First-principles data

crystal & symmetry & system & theory & V/N [Å3/atom] \\
\hline
LiNa$_{3}$O$_{5}$Te & P$\bar{1}$ & - & r2SCAN & 11.7 \\
ErScZr$_{2}$Ru$_{4}$ & P4mm & - & r2SCAN & 17.4 \\
Al$_{2}$AsGaP$_{2}$ & P3m1 & +1.5% isotropic strain within the (0001) plane & PBEsol & 21.6 \\
CaCdS$_{4}$Zn$_{2}$ & Amm2 & [100] axis strained uniaxially by -1.5% & PET-MAD-S 1.6 (machine-learned potential) & 23.4 \\
GdNaO$_{3}$Pd & C2/m & - & r2SCAN & 13.4 \\
ScAu4Sn & F-43m & - & PBEsol & 19.4 \\
B$_{7}$F$_{12}$Hf$_{2}$N$_{7}$Rb$_{4}$ & P1 & - & r2SCAN & 14.8 \\
CaO$_{6}$Ra$_{2}$Se & Fm$\bar{3}$m & - & r2SCAN & 14.5 \\